Calculated properties

compound & space group & method & volume of the unit cell (16 atoms) [Å³] & volume per atom [Å³] \\
\hline
cubic Co$_3$RuAl$_4$ & Im-3m, #229 & r²SCAN & 189.3 & 11.83 \\